r2SCAN predicts that KAlSiO4 (space group I-4) has a unit cell volume (Z = 2) of 214.9 Å³.
PBE+D4 gives body-centered cubic strontium a unit cell volume of 111.6 Å³ and a number of atoms in the cell of 2.
r2SCAN predicts that orthorhombic Sr2SbNO3 (space group Cmcm) has a unit cell volume (28 atoms) of 411.5 Å³.
r2SCAN gives triclinic yttrium scandium thallium selenide (YScTl2Se4) (space group P1) a unit cell volume of 664.1 Å³, a number of atoms in the cell of 24 and a volume per atom of 27.67 Å³.